Computed values

Compound; Space group; Theory; Result
orthorhombic Bi2RhBa5; #55; r2SCAN+rVV10; "Bader volume averaged over Ba sites 32.2 Å^3; Bader volume averaged over Rh sites 43.8 Å^3; Bader volume averaged over Bi sites 56.1 Å^3"
RhVO4; Cmcm; r²SCAN; "Bader volume averaged over Rh sites 11.6 Å^3; Bader volume averaged over V sites 7.9 Å^3; Bader volume averaged over O sites 13.2 Å^3"
rhombohedral TaS2 (tantalum disulphide); #166; r2SCAN+rVV10; "Bader volume averaged over Ta sites 12.1 Å^3; Bader volume averaged over S sites 23.5 Å^3"
monoclinic CuV2P4O14; #14; r2SCAN+U; "Bader volume averaged over Cu sites 13.4 Å^3; Bader volume averaged over V sites 7.9 Å^3; Bader volume averaged over P sites 2.8 Å^3; Bader volume averaged over O sites 15.8 Å^3"